DFT results

Co4N [Pm-3m] was studied in GGA-PBE, where its cell volume V equals 51.51 Å³ and its number of formula units Z equals 1.
Within r²SCAN, HfTiN2 [P4/nmm] is found to have a cell volume V of 85.60 Å³ and a number of atoms in the cell of 8.
Ti2TaGe [No. 225] was studied in MACE-MPA-0 (machine-learned potential), where its cell volume V equals 248.8 Å³ and its number of atoms in the cell equals 16.
NaScZn4P4 [No. 10] was studied in r²SCAN, where its cell volume V (10 atoms) equals 177.3 Å³.